Calculated properties

Q: What does DFT-PBEsol give for BaY (space group #194)?
A: The unit cell volume is 156.4 Å³ and the number of atoms in the cell is 4.

Q: What does PET-OMat-S (machine-learned potential) give for CsCl$_{2}$ (space group #12)?
A: The unit-cell volume is 503.8 Å³, the number of atoms in the cell is 12 and the volume per atom is 41.98 Å³.

Task: estimate the r2SCAN+rVV10 result for YLuNi$_{2}$In$_{4}$ (space group #38).
Answer: unit cell volume (Z = 2) 319.0 Å³ and volume per atom 19.94 Å³

Task: estimate the DFT-r2SCAN result for LiYO$_{2}$ (space group #166).
Answer: volume of the conventional unit cell (hexagonal axes) 146.4 Å³ and number of formula units Z 3

Q: What does MACE-MPA-0 (machine-learned potential) give for ZrCuSi2 (space group P4/nmm)?
A: The volume of the unit cell is 124.3 Å³, the number of formula units Z is 2 and the volume per atom is 15.53 Å³.

Task: estimate the DFT-r2SCAN result for Cd3HgTe4 (space group Amm2).
Answer: unit cell volume 595.6 Å³ and number of atoms in the cell 16

Q: What does DFT-r2SCAN give for Zr$_{3}$Pt$_{2}$Ni (space group #11)?
A: The unit-cell volume (12 atoms) is 220.0 Å³.

Task: estimate the PET-OMat-S (machine-learned potential) result for tricobalt boride (space group #62).
Answer: cell volume (Z = 4) 149.7 Å³